Computed values

We ran r²SCAN on Cu2ScNaCl6 (R-3) and found that its unit cell volume (hexagonal axes, Z = 3) is 682.4 Å³ and its volume per atom is 22.75 Å³.
When Be<sub>3</sub>Se<sub>5</sub>TeZn<sub>3</sub> (P3m1, #156) is calculated with PBEsol, the unit cell volume is 245.4 Å³ and the number of formula units Z is 1.
When GaN<sub>3</sub>Sc<sub>2</sub> (Cm, #8) is calculated with PBEsol, the unit cell volume (Z = 4) is 301.4 Å³.
We ran PBEsol on O<sub>6</sub>TiY<sub>3</sub> (R3, #146) and found that its unit cell volume (hexagonal axes) is 393.4 Å³ and its number of atoms in the cell is 30.
We ran MS0 on Cu<sub>3</sub>SbTe<sub>4</sub> (C2/m, #12) and found that its unit cell volume (Z = 2) is 366.5 Å³.
We ran PET-MAD-S 1.6+D3(BJ) (machine-learned potential) on SeTeZn<sub>2</sub> (I-42d, #122) and found that its unit cell volume is 400.2 Å³ and its number of atoms in the cell is 16.
When H<sub>2</sub>INaS (Pmma, #51) is calculated with HSE06+D3, the unit cell volume (10 atoms) is 224.7 Å³ and the volume per atom is 22.47 Å³.
When Cd2ZnSe2S (Cmc21) is calculated with HSEsol, the unit cell volume (Z = 4) is 594.2 Å³.
We ran PET-OMat-S+D3(BJ) (machine-learned potential) on CdHg<sub>4</sub>Mg<sub>2</sub>S<sub>7</sub> (R3m, #160) and found that its unit cell volume (hexagonal axes, 42 atoms) is 1038 Å³.
When CuFr<sub>5</sub>O<sub>2</sub>Po (P4/mmm, #123) is calculated with PBEsol, the unit cell volume (9 atoms) is 350.3 Å³.
We ran PET-MAD-S 1.6 (machine-learned potential) on Al<sub>3</sub>GaSb<sub>4</sub> (R3m, #160) and found that its unit cell volume (hexagonal axes) is 705.2 Å³ and its number of atoms in the cell is 24.
We ran PBEsol on ScSbTe (P4/nmm) and found that its unit cell volume is 155.1 Å³ and its number of formula units Z is 2.